Calculated properties

When tetragonal Ni3 Sb4 Sr2 (P-4m2) is calculated with GGA-PBEsol, the volume of the unit cell (Z = 1) is 202.4 Å³ and the volume per atom is 22.49 Å³.
We ran GGA-PBEsol on Pb4Cd2S3Se3 (C2/m) and found that its cell volume V is 600.1 Å³ and its number of atoms in the cell is 24.
We ran rVV10 on triclinic Cl1 I1 Se1 (P1) and found that its cell volume is 212.8 Å³ and its number of formula units Z is 2.
When tetragonal As2 Ba1 Pd2 (P4/mmm) is calculated with vdW-DF2, the cell volume is 124.6 Å³ and the number of atoms in the cell is 5.
When Cd3TeS2 (C2) is calculated with GGA-PBEsol, the cell volume V is 580.6 Å³, the number of atoms in the cell is 24 and the volume per atom is 24.19 Å³.
When SnSi3O8 (Cmmm) is calculated with SevenNet-l3i5 (machine-learned potential), the cell volume is 217.4 Å³ and the number of atoms in the cell is 24.
When cubic Nb1 Pt3 (Pm-3m) is calculated with r2SCAN+D3(BJ)-ATM, the volume of the conventional unit cell is 62.35 Å³ and the number of formula units Z is 1.
When cubic Ag2 Al1 Y1 (Fm-3m) is calculated with LDA, the unit-cell volume (Z = 4) is 295.1 Å³.